Simulation summary

| compound | symmetry | case | method | result |
|---|---|---|---|---|
| Pb$_{4}$S$_{2}$SeTe | #99 | +1.5% uniaxial strain parallel to [100] | DFT (r2SCAN) | mean atomic volume 30 Å^3/atom |
| WTi$_{5}$ | #12 | - | PET-OMat-S (machine-learned potential) | bulk modulus B$_{0}$ 116 GPa |
| Ca$_{4}$Cu$_{3}$Zn$_{2}$P$_{5}$ | #194 | - | DFT (r2SCAN) | elastic shear modulus 54.9 GPa; E 134 GPa; Poisson's ratio ν 0.22; volumetric mass density 4.07 g/cc; inverse volume compressibility 76.4 GPa; A$_{U}$ 0.35 |
| Ti$_{2}$FeCoPt$_{2}$Al$_{2}$ | #115 | - | DFT (r2SCAN) | calculated band gap including spin-orbit coupling 0.00 eV |